1. AlGaN (87.5% Al)–AlGaN (25% Al) heterointerface, (0001) orientation, at the in-plane lattice constant of AlN: HSE06+SOC (remark: this method failed a lab check: barrier for holes) valence band offset (Al0.875Ga0.125N relative to Al0.25Ga0.75N) -0.599 eV
2. In0.5Al0.5As0.1875P0.8125–In0.1875Al0.8125P0.875Sb0.125 heterointerface, (001) orientation, at the in-plane lattice constant of GaAs: HSE06+SOC valence band offset (In0.5Al0.5As0.1875P0.8125 relative to In0.1875Al0.8125P0.875Sb0.125) -0.109 eV, theoretical energy gap of In0.5Al0.5As0.1875P0.8125 2.126 eV, theoretical energy gap of In0.1875Al0.8125P0.875Sb0.125 1.794 eV
3. Hg0.5Zn0.5S0.3125Se0.6875/In0.9375Ga0.0625P0.9375Sb0.0625 on InP(110): HSE06+SOC valence band offset (Hg0.5Zn0.5S0.3125Se0.6875 relative to In0.9375Ga0.0625P0.9375Sb0.0625) -0.272 eV, theoretical energy gap of Hg0.5Zn0.5S0.3125Se0.6875 0.935 eV, theoretical energy gap of In0.9375Ga0.0625P0.9375Sb0.0625 1.122 eV
4. β-Ga2O3/β-Al0.75Ga1.25O3 on β-AlGaO3(−201): a dielectric-dependent hybrid+SOC (remark: this method failed a lab check: barrier for holes) valence band offset (β-Ga2O3 relative to β-Al0.75Ga1.25O3) 0.144 eV
5. Ge/Al0.0625Ga0.9375As0.375P0.625 on GaAs(110): HSE06+SOC valence band offset (Ge relative to Al0.0625Ga0.9375As0.375P0.625) 0.826 eV, theoretical energy gap of Ge 0.711 eV, theoretical energy gap of Al0.0625Ga0.9375As0.375P0.625 1.73 eV
6. In0.4375Ga0.5625As0.6875P0.3125–InAlP (43.75% In) heterointerface, (001) orientation, at the in-plane lattice constant of GaAs0.9375P0.0625: HSE06+SOC valence band offset (In0.4375Ga0.5625As0.6875P0.3125 relative to In0.4375Al0.5625P) 0.803 eV, theoretical energy gap of In0.4375Ga0.5625As0.6875P0.3125 1.14 eV
7. SrZr0.25Sn0.75O3/Ba0.5Sr0.5ZrO3 on SrZr0.25Sn0.75O3(001): a dielectric-dependent hybrid+SOC valence band offset (SrZr0.25Sn0.75O3 relative to Ba0.5Sr0.5ZrO3) -0.168 eV, theoretical energy gap of SrZr0.25Sn0.75O3 5.327 eV, theoretical energy gap of Ba0.5Sr0.5ZrO3 5.579 eV
8. Al0.1875Ga0.8125N/GaN on Al0.0625Ga0.9375N(0001): HSE06+SOC (remark: this method failed a lab check: barrier for holes) valence band offset (Al0.1875Ga0.8125N relative to GaN) -0.147 eV
9. Sr0.5Ca0.5ZrO3/Ca0.5Pb0.5ZrO3 on KTaO3(001): a dielectric-dependent hybrid+SOC valence band offset (Sr0.5Ca0.5ZrO3 relative to Ca0.5Pb0.5ZrO3) -1.53 eV, theoretical energy gap of Sr0.5Ca0.5ZrO3 5.98 eV, theoretical energy gap of Ca0.5Pb0.5ZrO3 4.30 eV
10. β-Ga2O3–β-(Al0.375Ga0.625)2O3 heterointerface, (001) orientation, at the in-plane lattice constant of β-(Al0.375Ga0.625)2O3: a dielectric-dependent hybrid+SOC (remark: this method failed a lab check: barrier for holes) valence band offset (β-Ga2O3 relative to β-(Al0.375Ga0.625)2O3) 0.0394 eV
11. InGaN (25% In)–In0.0625Al0.3125Ga0.625N heterointerface, (10−10) orientation, at the in-plane lattice constant of Al0.0625Ga0.9375N: HSE06+SOC (remark: this method failed a lab check: barrier for holes) valence band offset (In0.25Ga0.75N relative to In0.0625Al0.3125Ga0.625N) 0.261 eV
12. AlGaAs (62.5% Al)–In0.25Al0.75As0.375P0.625 heterointerface, (001) orientation, at the in-plane lattice constant of GaAs: HSE06+SOC valence band offset (Al0.625Ga0.375As relative to In0.25Al0.75As0.375P0.625) 0.309 eV, theoretical energy gap of Al0.625Ga0.375As 1.955 eV, theoretical energy gap of In0.25Al0.75As0.375P0.625 1.984 eV
13. In0.4375Al0.375Ga0.1875P–GaAs heterointerface, (001) orientation, at the in-plane lattice constant of GaAs: HSE06+SOC valence band offset (In0.4375Al0.375Ga0.1875P relative to GaAs) -0.702 eV, theoretical energy gap of In0.4375Al0.375Ga0.1875P 2.15 eV, theoretical energy gap of GaAs 1.30 eV
14. NaNbO3–KTaO3 heterointerface, (001) orientation, at the in-plane lattice constant of NaNbO3: a dielectric-dependent hybrid+SOC valence band offset (NaNbO3 relative to KTaO3) 0.057 eV, theoretical energy gap of NaNbO3 3.531 eV, theoretical energy gap of KTaO3 3.868 eV
15. β-Al0.25In0.5Ga1.25O3/β-Al0.75In0.5Ga0.75O3 on β-Al0.25In0.5Ga1.25O3(010): a dielectric-dependent hybrid+SOC (remark: this method failed a lab check: barrier for holes) valence band offset (β-Al0.25In0.5Ga1.25O3 relative to β-Al0.75In0.5Ga0.75O3) 0.0697 eV
16. BaSnO3–La0.5Bi0.5Al0.25Sc0.75O3 heterointerface, (001) orientation, at the in-plane lattice constant of NdScO3: a dielectric-dependent hybrid+SOC valence band offset (BaSnO3 relative to La0.5Bi0.5Al0.25Sc0.75O3) -1.207 eV, theoretical energy gap of BaSnO3 3.632 eV, theoretical energy gap of La0.5Bi0.5Al0.25Sc0.75O3 4.149 eV
17. LaAl0.25Sc0.75O3–YLuO3 heterointerface, (001) orientation, at the in-plane lattice constant of LaAl0.25Sc0.75O3: a dielectric-dependent hybrid+SOC valence band offset (LaAl0.25Sc0.75O3 relative to YLuO3) -0.282 eV, theoretical energy gap of LaAl0.25Sc0.75O3 6.285 eV, theoretical energy gap of YLuO3 6.343 eV
18. AlAsP (18.75% P)–InAlP (43.75% In) heterointerface, (001) orientation, at the in-plane lattice constant of AlAs: HSE06+SOC valence band offset (AlAs0.8125P0.1875 relative to In0.4375Al0.5625P) 0.198 eV, theoretical energy gap of AlAs0.8125P0.1875 1.939 eV, theoretical energy gap of In0.4375Al0.5625P 2.153 eV
19. GaAs–MgS heterointerface, (110) orientation, at the in-plane lattice constant of MgS: HSE06+SOC valence band offset (GaAs relative to MgS) 2.69 eV, theoretical energy gap of GaAs 1.31 eV, theoretical energy gap of MgS 4.54 eV
20. β-AlIn0.5Ga0.5O3–β-Ga2O3 heterointerface, (−201) orientation, at the in-plane lattice constant of β-Ga2O3: a dielectric-dependent hybrid+SOC (remark: this method failed a lab check: barrier for holes) valence band offset (β-AlIn0.5Ga0.5O3 relative to β-Ga2O3) 0.217 eV
21. AgTaO3/Ba0.5Pb0.5TiO3 on Ba0.5Pb0.5TiO3(001): a dielectric-dependent hybrid+SOC valence band offset (AgTaO3 relative to Ba0.5Pb0.5TiO3) -0.384 eV, theoretical energy gap of AgTaO3 3.28 eV, theoretical energy gap of Ba0.5Pb0.5TiO3 2.55 eV
22. β-(In0.125Ga0.875)2O3–β-AlGaO3 heterointerface, (010) orientation, at the in-plane lattice constant of β-Ga2O3: a dielectric-dependent hybrid+SOC (remark: this method failed a lab check: barrier for holes) valence band offset (β-(In0.125Ga0.875)2O3 relative to β-AlGaO3) -0.017 eV
23. AgSbO3–La0.5Y0.5Al0.5Sc0.5O3 heterointerface, (001) orientation, at the in-plane lattice constant of La0.5Y0.5Al0.5Sc0.5O3: a dielectric-dependent hybrid+SOC valence band offset (AgSbO3 relative to La0.5Y0.5Al0.5Sc0.5O3) 0.807 eV, theoretical energy gap of AgSbO3 1.071 eV, theoretical energy gap of La0.5Y0.5Al0.5Sc0.5O3 6.740 eV
24. Ge/In0.75Ga0.25P on In0.75Ga0.25P(110): HSE06+SOC valence band offset (Ge relative to In0.75Ga0.25P) 1.034 eV, theoretical energy gap of Ge 0.281 eV, theoretical energy gap of In0.75Ga0.25P 1.564 eV
25. β-Al0.5In0.5GaO3–β-(Al0.125Ga0.875)2O3 heterointerface, (001) orientation, at the in-plane lattice constant of β-(Al0.125Ga0.875)2O3: a dielectric-dependent hybrid+SOC (remark: this method failed a lab check: barrier for holes) valence band offset (β-Al0.5In0.5GaO3 relative to β-(Al0.125Ga0.875)2O3) 0.206 eV
26. AlSb/CdS0.6875Se0.125Te0.1875 on GaSb(110): HSE06+SOC valence band offset (AlSb relative to CdS0.6875Se0.125Te0.1875) 1.203 eV, theoretical energy gap of AlSb 1.433 eV, theoretical energy gap of CdS0.6875Se0.125Te0.1875 1.400 eV
27. LaAl0.25Sc0.75O3–La0.5Y0.5Al0.25Lu0.75O3 heterointerface, (001) orientation, at the in-plane lattice constant of Ba0.5Ca0.5SnO3: a dielectric-dependent hybrid+SOC valence band offset (LaAl0.25Sc0.75O3 relative to La0.5Y0.5Al0.25Lu0.75O3) -0.689 eV, theoretical energy gap of LaAl0.25Sc0.75O3 6.235 eV, theoretical energy gap of La0.5Y0.5Al0.25Lu0.75O3 6.282 eV
28. AlGaN (12.5% Al)–GaN heterointerface, (10−10) orientation, at the in-plane lattice constant of GaN: HSE06+SOC (remark: this method failed a lab check: barrier for holes) valence band offset (Al0.125Ga0.875N relative to GaN) -0.0720 eV
29. LaAl0.75Sc0.25O3–Ba0.5Sr0.5Hf0.25Ti0.75O3 heterointerface, (001) orientation, at the in-plane lattice constant of K0.5Na0.5NbO3: a dielectric-dependent hybrid+SOC valence band offset (LaAl0.75Sc0.25O3 relative to Ba0.5Sr0.5Hf0.25Ti0.75O3) -0.076 eV, theoretical energy gap of LaAl0.75Sc0.25O3 6.035 eV, theoretical energy gap of Ba0.5Sr0.5Hf0.25Ti0.75O3 3.593 eV
30. InP0.3125Sb0.6875/InSb on In0.8125Ga0.1875Sb(001): HSE06+SOC valence band offset (InP0.3125Sb0.6875 relative to InSb) -0.138 eV
31. β-Ga2O3–β-Al0.5In0.5GaO3 heterointerface, (−201) orientation, at the in-plane lattice constant of β-In0.25Ga1.75O3: a dielectric-dependent hybrid+SOC (remark: this method failed a lab check: barrier for holes) valence band offset (β-Ga2O3 relative to β-Al0.5In0.5GaO3) -0.325 eV
32. MgTe–InSb heterointerface, (110) orientation, at the in-plane lattice constant of InSb: HSE06+SOC valence band offset (MgTe relative to InSb) -1.501 eV, theoretical energy gap of MgTe 2.893 eV, theoretical energy gap of InSb 0.077 eV